Simulation summary

TM gives LiZrIrGe in F4̄3m a formation energy of -0.8 eV/atom.

DFT (PBEsol) gives LaAu₂Ge₂ in I4/mmm a formation energy of -0.7 eV/atom.

r²SCAN+rVV10 gives YTlSn in I4₁/amd a formation energy of -0.6 eV/atom.

r2SCAN meta-GGA gives ZrTaCo₂ in P2₁/m a formation energy of -0.2 eV/atom.

r²SCAN+U+rVV10 gives Cu₅IrCl₁₂ in C2/m a formation energy of -0.7 eV/atom.

r2SCAN meta-GGA gives Nb₁₄RuPt in Cmmm a formation energy of -0.2 eV/atom.

MACE-MPA-0 (machine-learned potential) gives WSnS₂Se₂ in R3m (remark: doubtful: it includes the strain energy of another functional's geometry) a formation energy of -0.3 eV/atom.

HSE06 hybrid DFT predicts that K₂Li₂HfSe₄ in C2/m has a formation energy of -1.5 eV/atom.

r2SCAN meta-GGA gives ordered Sr₀.₅Ca₀.₅S in Pmmn a formation energy of -2.4 eV/atom.

r²SCAN+rVV10 predicts that (XeF₂)₈(PF₅)(IF₅)₇ in I4 has a formation energy of -1.5 eV/atom.

r2SCAN meta-GGA gives Mg₇Hf(BO₃)₆ in R3̄ a formation energy of -2.9 eV/atom.

r²SCAN+rVV10 gives Tl₃U₃VS₈ in R3̄m a formation energy of -1.3 eV/atom.

r²SCAN+SOC gives AgHg₂InS₄ in I4̄2m a formation energy of -0.4 eV/atom.

r2SCAN meta-GGA gives Gd2RhAl3 in P63/mmc a formation energy of -0.7 eV/atom.

r2SCAN meta-GGA predicts that In3Li in Pm-3m has a formation energy of -0.2 eV/atom.

r2SCAN meta-GGA gives ZnCo₄S₈ in F4̄3m a formation energy of -0.5 eV/atom.